Calculated properties

We ran HSE06 on the trigonal MgSiTeO6 (10-12) surface [P-31c, no. 163] (2 O termination above O, from the bulk band edges) and found that its surface ionization potential (IP) is 9.35 eV.

We ran r2SCAN with HSE06 band edges on a hydrogen interstitial (H_i) in rhombohedral ordered Ga0.5Al0.5P [R3m, no. 160] and found that its (+1/-1) charge transition level above the VBM is 1.18 eV and its (+1/-1) charge transition level below the CBM is 1.08 eV.